First-principles data

With HSE, we obtain for trigonal O<sub>4</sub>SiSn (P312) (ordered P312 structure with 12% unlike-atom pairs) an energy relative to the ordered P63 structure of 20.75 meV atom⁻¹.